Crystal; Symmetry; Method; Volume of the conventional unit cell (Z = 2) [Å³]
WZr3S4Se2Te2; P3m1, No. 156; r2SCAN+D3(BJ); 567.9